Calculated properties

formula & symmetry & theory & K0 [GPa] \\
\hline
Ca3Rh2Bi3 & Cmcm & r2SCAN+rVV10 & 64 \\